| crystal | space group | system | method | remark | result | experimental value |
|---|---|---|---|---|---|---|
| HfTaB4 | Immm | - | r2SCAN meta-GGA | - | formation energy -0.88 eV per atom | - |
| Sr2MnRh3Ge4 | P-4m2 | - | r2SCAN meta-GGA | - | magnetic moment 0.31 μB/atom | - |
| VW$_{2}$Mo$_{5}$ | I4/mmm, tetragonal | (110) slab, terminated by W$_{2}$Mo$_{2}$ over VMo$_{3}$ and, on the other side, terminated by VMo$_{3}$ over W$_{2}$Mo$_{2}$ | r2SCAN meta-GGA | - | averaged surface energy E$_{surf}$ 3.16 J/m²; mean direction-averaged surface stress (tensile positive) 3.2 N/m | - |
| Sc4RhIn12 | Im-3m | - | r2SCAN meta-GGA | metallic, and in good metals electrons carry most of the heat | Pugh's ductility index (B/G) 2.32; longitudinal wave velocity 3.99 km/s; S-wave velocity V$_{S}$ 2.09 km/s; mean sound velocity v$_{m}$ 2.34 km/s; θ$_{D}$ 246 K; minimum phonon thermal conductivity 0.57 W/(m·K) | - |
| Na$_{3}$Ga(HPO$_{4}$)(PO$_{4}$)(OH) | C2/m, monoclinic | - | r2SCAN + spin-orbit coupling | - | r2SCAN+SOC band gap 4.92 eV | - |
| In$_{2}$Ga$_{3}$AlAs$_{6}$ | C222, orthorhombic | -1.5% (001) biaxial strain | HSE06 hybrid DFT | - | calculated band gap E$_{g}$ 1.18 eV | - |
| kusachiite (Bi$_{2}$CuO$_{4}$) | - | - | r2SCAN+U | - | max. atomic moment 0.65 μB; J$_{s}$ 0.00 T; energy change from FM to the most stable non-FM ordering -7 meV per magnetic atom | ordered moment 0.63 μB (for Cu, very low temperature) |
| CaLaSeS | R3m, rhombohedral | - | r2SCAN+rVV10 | - | La 5d orbital occupancy per atom 2.1; La 4f orbital occupancy per atom 0.2; occupied La 4f band center relative to the Fermi level -2.98 eV; Se 4p orbital occupancy per atom 4.9; occupied Se 4p band center relative to the Fermi level -4.17 eV; S 3p orbital occupancy per atom 4.9 | - |
| MgSc$_{3}$Ru$_{2}$ | P4/mmm, tetragonal | (110) slab, 9.1-Å-thick slab | r2SCAN+D3(BJ)-ATM | - | electron work function 3.89 eV | - |
| Sc5MgAs6 | C2/m | - | r2SCAN meta-GGA | - | Sc 3d orbital occupancy per atom 1.7; As 4s orbital occupancy per atom 1.6; occupied As 4s band center relative to the Fermi level -10.14 eV; As 4p orbital occupancy per atom 4.2; occupied As 4p band center relative to the Fermi level -2.04 eV | - |
| FeB-type HfSi | Pnma, orthorhombic | - | vdW-DF3-opt2 | - | electronic density of states near the Fermi level (within about 0.2 eV) 0.227 states/eV per atom | - |
| MgGa$_{2}$S$_{4}$ | C2/c, monoclinic | - | revPBE | - | static dielectric constant κ 10.3 | - |
| InGaS$_{3}$ | Cmc2$_{1}$, orthorhombic | - | r2SCAN+rVV10 | - | intralayer electron effective mass 0.25 mₑ; density-of-states mass of conduction electrons 0.25 mₑ; effective density of states in the conduction band at 300 K 3.1e+18 cm⁻³; E$_{CB2}$ − E$_{CB1}$ 0.52 eV; hole eff. mass 1.0 mₑ; in-plane hole effective mass 1.6 mₑ | - |
| KScVO$_{4}$F | Pna2$_{1}$, orthorhombic | - | r2SCAN meta-GGA | - | shear modulus of elasticity 32 GPa; tensile modulus 78 GPa | - |
| AgScP2O7 | C2 | - | r2SCAN meta-GGA | - | principal EFG component V$_{zz}$ at the Ag site 11.6 ×10²¹ V/m²; Ag-site field-gradient asymmetry parameter 0.34; principal EFG component V$_{zz}$ at the Sc site 0.63 ×10²¹ V/m²; Sc-site field-gradient asymmetry parameter 0.67; magnitude of C$_{Q}$(Sc) 3.33 MHz; highest ν$_{NQR}$(Sc) 0.679 MHz | - |
| La3AgSiS7 | P63 | Si vacancy, in the growth that favours it most | r2SCAN with HSE06 band edges | further charges may be stable | formation energy at the VBM for charge state +2 -0.15 eV; formation energy at the VBM for charge state +1 1.02 eV; formation energy at the VBM for charge state 0 2.19 eV; formation energy at the VBM for charge state -2 5.12 eV; formation energy at the VBM for charge state -4 9.16 eV | - |